{"formula": "LaPtSn2", "sg": "Immm", "xc": "r2SCAN meta-GGA", "nearest neighbours (Pt–Sn) [Å]": 2.66, "nearest neighbours (La–Sn) [Å]": 3.26, "nearest neighbours (La–Pt) [Å]": 3.48}
{"formula": "Zr2Cr2Si2C", "sg": "C2/m", "xc": "r2SCAN meta-GGA", "nearest neighbours (Cr–C) [Å]": 1.87, "nearest neighbours (Cr–Si) [Å]": 2.35, "nearest neighbours (Zr–C) [Å]": 2.45}